* InCuSiS₄ [I4̄, no. 82]: HSE06 calculated band gap 2.72 eV
* Ti2Ni2InSb [I-42d]: r²SCAN vibrational Helmholtz free energy at 50 K 36 meV/atom, vibrational Helmholtz free energy at 100 K 33 meV/atom, vibrational Helmholtz free energy at 200 K 18 meV/atom, vibrational Helmholtz free energy at 298 K -7 meV/atom, vibrational Helmholtz free energy at 600 K -127 meV/atom, vibrational Helmholtz free energy at 1000 K -346 meV/atom
* C40 CrSi2 [P6222]: r2SCAN-L calculated band gap 0.45 eV [observed: band gap 0.35 eV (C40, single crystal)]
* Y₂SrSe₄ [Pnma, no. 62]: r2SCAN+rVV10 E_f -2.28 eV atom⁻¹
* Hf₃CS₃ [I4₁32, no. 214], (310) slab: r²SCAN surface energy γ 0.90 J/m^2
* C₂H₁₀MoN₂O₁₀S₂ [C2/c, no. 15]: r2SCAN+U+rVV10 44 component of the elastic stiffness tensor in Voigt notation 15.2 GPa, 55 component of the elastic stiffness tensor in Voigt notation 20.8 GPa, 66 component of the elastic stiffness tensor in Voigt notation 10.5 GPa, 15 component of the elastic stiffness tensor in Voigt notation -5.6 GPa, 25 component of the elastic stiffness tensor in Voigt notation 3.4 GPa, 35 component of the elastic stiffness tensor in Voigt notation -1.4 GPa
* Bi₆Ca₄O₁₃ [Amm2, no. 38], (120) slab, outermost layer 3 O, subsurface Ca: r²SCAN isotropic surface stress f (tensile positive) -0.3 N/m
* PdNi₄La [Cmmm, no. 65]: r²SCAN magnitude of e²qQ/h at the Pd site 208 MHz, highest ν_NQR(Pd) 58.1 MHz
* Tl₂Cs₃I₃Br₂ [I4/mmm, no. 139]: r2SCAN+rVV10 E_hull 140 meV/atom, energy of cohesion 2.77 eV atom⁻¹, density ρ 4.15 g/cm^3, E_form (SOC) -1.296 eV atom⁻¹
* ullmannite-type IrSbSe, N substituting for Se (N(Se)): r2SCAN with HSE06 band edges zero-phonon line (ZPL) for electron capture at q = 0 1.21 eV, lattice reorganization energy λ (e⁻ capture, initial q = 0) 0.50 eV, average phonon energy for electron capture in charge state 0 26 meV, Huang–Rhys factor S (lower bound, electron capture, q = 0) 19.3, classical CC-diagram barrier to nonradiative electron trapping by a defect of charge 0 0.26 eV, PL peak position for radiative electron capture by the 0 charge state 0.72 eV
* ZnCo₂La [R3̄m, no. 166]: r²SCAN (ρλ)_max (worst transport axis) 20.1 ×10⁻¹⁶ Ω m²
* PtZrSe₄ [C2/m, no. 12], 2D form, 2L: PET-MAD-S 1.6+D3(BJ) (machine-learned potential) cleavage energy 0.37 J/m^2
* Ga₃AsSb₂ [P3m1, no. 156], 2 GPa: r2SCAN+SOC V/N 26.0 Å3/atom
* Ca3Al2(SO4)(OH)2F8·2H2O [C2/c]: r²SCAN 3p orbital population per Al atom (occupied states) 0.5, aluminum 3p band centre (filled states only, valence band top at zero) -4.11 eV, 1s orbital population per H atom (occupied states) 0.3, hydrogen 1s band centre (filled states only, valence band top at zero) -6.31 eV, 3p orbital population per S atom (occupied states) 1.2, sulfur 3p band centre (filled states only, valence band top at zero) -5.61 eV
* BeLiAs [P6̄m2, no. 187]: PBEsol lowest optical phonon frequency at Γ (imaginary shown as negative) -261.4 cm⁻¹
* HgMgSeTe [P-4m2]: PBEsol conduction-band effective mass 0.06 m₀
* Ba₄AsBr₅ [Immm, no. 71]: optB86b-vdW harmonic average of the effective mass of holes over crystal directions 2.606 m₀
* Al₃CuNi₂Y₃ [P6̄2m, no. 189]: OFR2 average DOS within approximately ±0.2 eV of the Fermi level 0.681 states/eV per atom
* SrMg2InSn2 [P-3m1]: r²SCAN Sr 4d PDOS at E_F (states/eV/Sr atom) 0.20, In 5s PDOS at E_F (states/eV/In atom) 0.42, In 5p PDOS at E_F (states/eV/In atom) 0.11, Sn 5s PDOS at E_F (states/eV/Sn atom) 0.016, Sn 5p PDOS at E_F (states/eV/Sn atom) 0.70
* BaGe₄O₉ [P321, no. 150], C substituting for O (C(O)), Wyckoff position 6g (0.25, 0.51, 0.33): r2SCAN with HSE06 band edges (remark: further charges may be stable; The perfect crystal gains by a distortion that a defect or a carrier set off in another calculation, so it is probably unstable at 0 K, and these numbers are for the undistorted form) (4+/2+) transition level above the valence band 2.08 eV, (4+/2+) transition level below the conduction band 3.11 eV, (2+/0) transition level above the valence band 2.47 eV, (2+/0) transition level below the conduction band 2.72 eV, acceptor ionization energy (0/1-) 4.02 eV
* CoRuO₅B [P2₁/c, no. 14]: r2SCAN+U E_f -1.67 eV atom⁻¹
* Zn₃PtMg₃Ge₂ [P6̄2m, no. 189]: HSE06 lowest optical phonon frequency at Γ (imaginary shown as negative) 87.60 cm⁻¹
* Rb2AgH3 [Fmmm]: r2SCAN+rVV10 m_e* (DOS) 0.49 m₀, conduction-band effective DOS at 300 K 8.7e+18 cm⁻³, gap to the next-higher conduction band 1.28 eV, hole effective mass 2.3 m₀, effective hole mass for density of states calculations 2.6 m₀, valence band effective density of states N_v at 300 K 1.1e+20 cm⁻³
* MgTa2S4 [Imm2], electrons: r2SCAN+SOC (remark: The undoped crystal's own electrons and holes change the coefficient by 10 μV/K or more up to 10¹⁸ per cm³ at 300 K, up to 10¹⁹ at 600 K and up to 10²⁰ at 900 K, and the second set's often at heavier doping and lower temperature too. Those values hang on the gap, and on giving electrons and holes the same relaxation time. r2SCAN usually makes a gap too narrow. HSE06 gives these bands a gap of 0.48 eV) thermopower at 300 K for a doping level of 1e+18 cm⁻³ -479 μV K⁻¹, thermopower at 300 K for a doping level of 1e+19 cm⁻³ -309 μV K⁻¹, thermopower at 300 K for a doping level of 1e+20 cm⁻³ -150 μV K⁻¹, thermopower at 300 K for a doping level of 1e+21 cm⁻³ -55 μV K⁻¹